Ni-Zn compound Ni2Zn (C2/m, #12) by r2SCAN meta-GGA => magnetisation 0.19 T, spin polarisation at Fermi level -38 %
Co2B (I4/mcm), dilute Fe solute by r2SCAN meta-GGA (remark: it replaces Co; with a chemical potential of 0.0 eV for the replaced atom) => heat of solution from its element -0.13 eV
calcium palladium silicide Ca2PdSi2 (C2/m, #12) by r2SCAN meta-GGA (remark: metallic, and in good metals electrons carry most of the heat) => bulk over shear modulus 1.80, longitudinal sound speed 5.78 km/s, transverse sound speed 3.27 km/s, mean sound speed 3.63 km/s, Debye temperature 393 K, minimum lattice thermal conductivity 0.90 W/(m K)
Fe-Co compound Fe13Co3 (P4/mmm, #123) by the RPA on formation and cohesion (on r2SCAN's orbitals) (remark: from ferromagnetic hcp Co) => formation energy by the RPA -0.002 eV per atom
InGa2NAsP (Pm, #6), Pm order with 67% unlike pairs by r2SCAN meta-GGA => calculated band gap 0.00 eV
lead oxide PbO2 (Pnma, #62) by HSE06 hybrid DFT => lowest optical phonon at the zone centre (negative if imaginary) 56.41 cm⁻¹
AgCuHgSiS4 (I-4, #82) by r2SCAN meta-GGA => mean Bader charge (Ag) 0.43 e, mean Bader charge (Cu) 0.56 e, mean Bader charge (Hg) 0.62 e, mean Bader charge (Si) 2.64 e, mean Bader charge (S) -1.06 e
Y6GeSe3S2 (C2/m, #12) by r2SCAN meta-GGA => volume 23.4 Å³ per atom